DFT results

| Crystal | Space group | Functional | Result |
|---|---|---|---|
| Lu | P63/mmc, No. 194 | r²SCAN | unit-cell volume 57.97 Å³; number of atoms in the cell 2 |
| PbTiO3 | R-3, No. 148 | r²SCAN | volume of the unit cell (hexagonal axes) 490.8 Å³; number of formula units Z 6 |
| RuNi6Pd2 | Immm, No. 71 | r²SCAN | unit cell volume 218.0 Å³; number of formula units Z 2 |
| In3PO7 | R3m, No. 160 | GGA-PBEsol | cell volume (hexagonal axes) 458.7 Å³; number of formula units Z 3 |
| MnFe2In3 | P4/mmm, No. 123 | MACE-MPA-0 (machine-learned potential) | unit-cell volume (Z = 1) 101.4 Å³ |
| Y4C2SbP | P-6m2, No. 187 | HISS | unit cell volume (8 atoms) 167.1 Å³ |
| In2Ga2As3Sb | R3m, No. 160 | r²SCAN | unit cell volume (hexagonal axes) 653.1 Å³; number of atoms in the cell 24 |
| CsTl2CdCl5 | I4/mcm, No. 140 | r2SCAN+rVV10 | volume of the conventional unit cell (Z = 4) 1076 Å³ |